Simulation summary

Cs2P3 in Fmmm, (001) surface, ending in half a plane of Cs over P, from the bulk band edges | HSE06 (remark: The ionisation energy lies outside the usual range, so it may be wrong) | CBM depth below vacuum: 0.20 eV
MgRh5 in R32, at 12 GPa | HSE06 | DOS within ~0.2 eV of EF: 0.872 states/eV per atom
PbS2Sn4Te4Zn in Cm | r2SCAN | atomic volume: 31.6 Å^3/atom
MnSb2Ti5 in I4/mcm | r2SCAN | mean Ti Bader volume: 12.6 Å³ | mean Mn Bader volume: 19.6 Å³ | mean Sb Bader volume: 29.4 Å³